Compound	Symmetry	System	Functional	Computed bandgap [eV]	experiment
antifluorite lithium selenide	Fm$\bar{3}$m	under uniaxial strain of -2% in the [111] direction	HSE06@PBE	3.71	-
Cd1 Hg2 S3 Se3 Zn3	Cm	periodic 1/1 multilayer	PBE0@PBE	1.61	-
Cu1 Li1 O4 Sb1	P2/c	-	r²SCAN	1.74	-
γ''-NbNi3	I4/mmm	-	r2SCAN+rVV10	0.00	-
Ag1 Cu1 Mn3	P4/nmm	-	r²SCAN	0.00	-
Al1 Cl6 Rb3	Fm$\bar{3}$m	-	r2SCAN+rVV10	5.34	-
F6 Hf1 Sr1	Fm$\bar{3}$m	-	DD-r2SCANH with spin-orbit coupling	13.61	-
LaRu2Si2	I4/mmm	-	GGA-PBE	0.00	band gap 0 eV (ThCr2Si2 type, a metal, no gap)
beryllium fluoride (BeF$_2$)	Fm$\bar{3}$m	-	GW (G₀W₀@PBEsol)	9.65	-
RbCl3	R-3m	-	G0W0 with spin-orbit coupling	5.32	-
Cl1 Nb1 Se1	P6$_3$mc	-	optB86b-vdW	0.95	-
Ag1 Ca1 I3	R$\bar{3}$m	-	HSE06	3.23	-